Calculated properties

| crystal | symmetry | case | functional | remark | result |
|---|---|---|---|---|---|
| rhombohedral SbSiSe3 | R-3, rhombohedral | conduction electrons | r²SCAN+SOC | The undoped crystal's own electrons and holes change the coefficient by 10 μV/K or more up to 10¹⁸ per cm³ at 900 K, and the second set's often at heavier doping and lower temperature too. Those values hang on the gap, and on giving electrons and holes the same relaxation time. r2SCAN usually makes a gap too narrow. HSE06 gives these bands a gap of 0.89 eV | thermoelectric power at 300 K and a carrier density of 1e+18 cm⁻³ -295 uV/K; thermoelectric power at 300 K and a carrier density of 1e+19 cm⁻³ -126 uV/K; thermoelectric power at 300 K and a carrier density of 1e+20 cm⁻³ -76 uV/K; thermoelectric power at 300 K and a carrier density of 1e+21 cm⁻³ -56 uV/K |
| orthorhombic HgTlCl3 | Pnma, orthorhombic | conduction electrons | HSE06+SOC | - | thermoelectric power at 300 K and a carrier density of 1e+18 cm⁻³ -550 uV/K; thermoelectric power at 300 K and a carrier density of 1e+19 cm⁻³ -353 uV/K; thermoelectric power at 300 K and a carrier density of 1e+20 cm⁻³ -165 uV/K |
| tetragonal Bi2Ba5OTe | P4/mmm, tetragonal | valence-band holes | HSE06+SOC | - | thermoelectric power at 300 K and a carrier density of 1e+18 cm⁻³ 323 uV/K; thermoelectric power at 300 K and a carrier density of 1e+19 cm⁻³ 145 uV/K; thermoelectric power at 300 K and a carrier density of 1e+20 cm⁻³ 26 uV/K |
| monoclinic Mg5Ca2Si8O22F2 | C2/m, monoclinic | conduction electrons | r²SCAN+SOC | - | thermoelectric power at 300 K and a carrier density of 1e+18 cm⁻³ -399 uV/K; thermoelectric power at 300 K and a carrier density of 1e+19 cm⁻³ -208 uV/K; thermoelectric power at 300 K and a carrier density of 1e+20 cm⁻³ -64 uV/K |
| orthorhombic IrScGe | Pnma, orthorhombic | valence-band holes | r²SCAN+SOC | The undoped crystal's own electrons and holes change the coefficient by 10 μV/K or more up to 10²¹ per cm³ at 300 K, up to 10²¹ at 600 K and up to 10²¹ at 900 K, and the second set's often at heavier doping and lower temperature too. Those values, of which some even have their sign reversed, hang on the overlap, and on giving electrons and holes the same relaxation time. HSE06 gives these bands no gap | thermoelectric power at 300 K and a carrier density of 1e+18 cm⁻³ -3 uV/K; thermoelectric power at 300 K and a carrier density of 1e+19 cm⁻³ -3 uV/K; thermoelectric power at 300 K and a carrier density of 1e+20 cm⁻³ -2 uV/K; thermoelectric power at 300 K and a carrier density of 1e+21 cm⁻³ 7 uV/K |
| half-Heusler PtYSb | - | conduction electrons | r²SCAN+SOC | The undoped crystal's own electrons and holes change the coefficient by 10 μV/K or more up to 10¹⁸ per cm³ at 600 K and up to 10¹⁹ at 900 K, and the second set's often at heavier doping and lower temperature too. Those values, of which some even have their sign reversed, hang on the gap, and on giving electrons and holes the same relaxation time. HSE06 gives these bands a gap of 0.58 eV | thermoelectric power at 300 K and a carrier density of 1e+18 cm⁻³ -147 uV/K; thermoelectric power at 300 K and a carrier density of 1e+19 cm⁻³ -113 uV/K; thermoelectric power at 300 K and a carrier density of 1e+20 cm⁻³ -156 uV/K; thermoelectric power at 300 K and a carrier density of 1e+21 cm⁻³ -73 uV/K |
| triclinic C11H9CuIN3O | P-1, triclinic | conduction electrons | r²SCAN+SOC | The undoped crystal's own electrons and holes change the coefficient by 10 μV/K or more up to 10¹⁸ per cm³ at 900 K, and the second set's often at heavier doping and lower temperature too. Those values hang on the gap, and on giving electrons and holes the same relaxation time. r2SCAN usually makes a gap too narrow. HSE06 gives these bands a gap of 2.62 eV | thermoelectric power at 300 K and a carrier density of 1e+18 cm⁻³ -645 uV/K; thermoelectric power at 300 K and a carrier density of 1e+19 cm⁻³ -447 uV/K; thermoelectric power at 300 K and a carrier density of 1e+20 cm⁻³ -252 uV/K |
| cubic Sr3B2N4 | Pm-3m, cubic | valence-band holes | HSE06+SOC | - | thermoelectric power at 300 K and a carrier density of 1e+18 cm⁻³ 562 uV/K; thermoelectric power at 300 K and a carrier density of 1e+19 cm⁻³ 365 uV/K; thermoelectric power at 300 K and a carrier density of 1e+20 cm⁻³ 183 uV/K; thermoelectric power at 300 K and a carrier density of 1e+21 cm⁻³ 55 uV/K |
| Li6UO6 | R-3m | holes | HSE06+SOC | - | thermoelectric power at 300 K and a carrier density of 1e+18 cm⁻³ 612 uV/K; thermoelectric power at 300 K and a carrier density of 1e+19 cm⁻³ 415 uV/K; thermoelectric power at 300 K and a carrier density of 1e+20 cm⁻³ 226 uV/K; thermoelectric power at 300 K and a carrier density of 1e+21 cm⁻³ 98 uV/K |
| Ba3In2O6 | I4/mmm | electrons | r²SCAN+SOC | - | thermoelectric power at 300 K and a carrier density of 1e+18 cm⁻³ -379 uV/K; thermoelectric power at 300 K and a carrier density of 1e+19 cm⁻³ -192 uV/K; thermoelectric power at 300 K and a carrier density of 1e+20 cm⁻³ -66 uV/K |
| cubic antiperovskite Cu3PdN | - | conduction electrons | r²SCAN+SOC | The undoped crystal's own electrons and holes change the coefficient by 10 μV/K or more up to 10²⁰ per cm³ at 300 K, up to 10²¹ at 600 K and up to 10²¹ at 900 K, and the second set's often at heavier doping and lower temperature too. Those values, of which some even have their sign reversed, hang on the overlap, and on giving electrons and holes the same relaxation time. r2SCAN can close a real gap. HSE06 gives these bands no gap | thermoelectric power at 300 K and a carrier density of 1e+18 cm⁻³ 22 uV/K; thermoelectric power at 300 K and a carrier density of 1e+19 cm⁻³ 21 uV/K; thermoelectric power at 300 K and a carrier density of 1e+20 cm⁻³ 2 uV/K; thermoelectric power at 300 K and a carrier density of 1e+21 cm⁻³ -61 uV/K |
| double perovskite TaGaCa2O6 | - | conduction electrons | r²SCAN+SOC | - | thermoelectric power at 300 K and a carrier density of 1e+18 cm⁻³ -615 uV/K; thermoelectric power at 300 K and a carrier density of 1e+19 cm⁻³ -418 uV/K; thermoelectric power at 300 K and a carrier density of 1e+20 cm⁻³ -233 uV/K; thermoelectric power at 300 K and a carrier density of 1e+21 cm⁻³ -110 uV/K |
| monoclinic C10H12N2O4Zn | P2/c, monoclinic | valence-band holes | r²SCAN+SOC | The holes are so heavy that they may hop rather than move in bands, which the calculation assumes | thermoelectric power at 300 K and a carrier density of 1e+18 cm⁻³ 709 uV/K; thermoelectric power at 300 K and a carrier density of 1e+19 cm⁻³ 511 uV/K; thermoelectric power at 300 K and a carrier density of 1e+20 cm⁻³ 314 uV/K; thermoelectric power at 300 K and a carrier density of 1e+21 cm⁻³ 129 uV/K |
| MgSnN2 | I-42d | holes | r²SCAN+SOC | - | thermoelectric power at 300 K and a carrier density of 1e+18 cm⁻³ 693 uV/K; thermoelectric power at 300 K and a carrier density of 1e+19 cm⁻³ 495 uV/K; thermoelectric power at 300 K and a carrier density of 1e+20 cm⁻³ 299 uV/K; thermoelectric power at 300 K and a carrier density of 1e+21 cm⁻³ 122 uV/K |
| hexagonal Li2Sb | P-62c, hexagonal | conduction electrons | r²SCAN+SOC | The undoped crystal's own electrons and holes change the coefficient by 10 μV/K or more up to 10²¹ per cm³ at 300 K, up to 10²⁰ at 600 K and up to 10²⁰ at 900 K, and the second set's often at heavier doping and lower temperature too. Those values, of which some even have their sign reversed, hang on the overlap, and on giving electrons and holes the same relaxation time. r2SCAN can close a real gap. HSE06 gives these bands no gap | thermoelectric power at 300 K and a carrier density of 1e+18 cm⁻³ 9 uV/K; thermoelectric power at 300 K and a carrier density of 1e+19 cm⁻³ 9 uV/K; thermoelectric power at 300 K and a carrier density of 1e+20 cm⁻³ 6 uV/K; thermoelectric power at 300 K and a carrier density of 1e+21 cm⁻³ -15 uV/K |
| Cu2BeGeTe4 | I-4 | holes | HSE06+SOC | - | thermoelectric power at 300 K and a carrier density of 1e+18 cm⁻³ 407 uV/K; thermoelectric power at 300 K and a carrier density of 1e+19 cm⁻³ 215 uV/K; thermoelectric power at 300 K and a carrier density of 1e+20 cm⁻³ 88 uV/K; thermoelectric power at 300 K and a carrier density of 1e+21 cm⁻³ 30 uV/K |
| triclinic TaLa3O7 | P-1, triclinic | conduction electrons | r²SCAN+SOC | - | thermoelectric power at 300 K and a carrier density of 1e+18 cm⁻³ -643 uV/K; thermoelectric power at 300 K and a carrier density of 1e+19 cm⁻³ -445 uV/K; thermoelectric power at 300 K and a carrier density of 1e+20 cm⁻³ -248 uV/K; thermoelectric power at 300 K and a carrier density of 1e+21 cm⁻³ -72 uV/K |
| monoclinic In2CuAgTe2Se2 | C2, monoclinic | valence-band holes | r²SCAN+SOC | The undoped crystal's own electrons and holes change the coefficient by 10 μV/K or more up to 10¹⁸ per cm³ at 300 K, up to 10¹⁹ at 600 K and up to 10²⁰ at 900 K, and the second set's often at heavier doping and lower temperature too. Those values, of which some even have their sign reversed, hang on the gap, and on giving electrons and holes the same relaxation time. r2SCAN usually makes a gap too narrow. HSE06 gives these bands a gap of 0.65 eV | thermoelectric power at 300 K and a carrier density of 1e+18 cm⁻³ 351 uV/K; thermoelectric power at 300 K and a carrier density of 1e+19 cm⁻³ 265 uV/K; thermoelectric power at 300 K and a carrier density of 1e+20 cm⁻³ 120 uV/K; thermoelectric power at 300 K and a carrier density of 1e+21 cm⁻³ 47 uV/K |
| BaSiO3 | P212121 | holes | HSE06+SOC | The holes are so heavy that they may hop rather than move in bands, which the calculation assumes | thermoelectric power at 300 K and a carrier density of 1e+18 cm⁻³ 754 uV/K; thermoelectric power at 300 K and a carrier density of 1e+19 cm⁻³ 555 uV/K; thermoelectric power at 300 K and a carrier density of 1e+20 cm⁻³ 358 uV/K; thermoelectric power at 300 K and a carrier density of 1e+21 cm⁻³ 172 uV/K |
| monoclinic Ga2Ag2Se3S | C2, monoclinic | valence-band holes | HSE06+SOC | - | thermoelectric power at 300 K and a carrier density of 1e+18 cm⁻³ 454 uV/K; thermoelectric power at 300 K and a carrier density of 1e+19 cm⁻³ 264 uV/K; thermoelectric power at 300 K and a carrier density of 1e+20 cm⁻³ 125 uV/K; thermoelectric power at 300 K and a carrier density of 1e+21 cm⁻³ 68 uV/K |
| triclinic NbRbO3 | - | conduction electrons | r²SCAN+SOC | The electrons are so heavy that they may hop rather than move in bands, which the calculation assumes | thermoelectric power at 300 K and a carrier density of 1e+18 cm⁻³ -690 uV/K; thermoelectric power at 300 K and a carrier density of 1e+19 cm⁻³ -492 uV/K; thermoelectric power at 300 K and a carrier density of 1e+20 cm⁻³ -296 uV/K; thermoelectric power at 300 K and a carrier density of 1e+21 cm⁻³ -110 uV/K |
| orthorhombic Sc2S3 | Fddd, orthorhombic | conduction electrons | HSE06+SOC | - | thermoelectric power at 300 K and a carrier density of 1e+18 cm⁻³ -512 uV/K; thermoelectric power at 300 K and a carrier density of 1e+19 cm⁻³ -316 uV/K; thermoelectric power at 300 K and a carrier density of 1e+20 cm⁻³ -142 uV/K; thermoelectric power at 300 K and a carrier density of 1e+21 cm⁻³ -32 uV/K |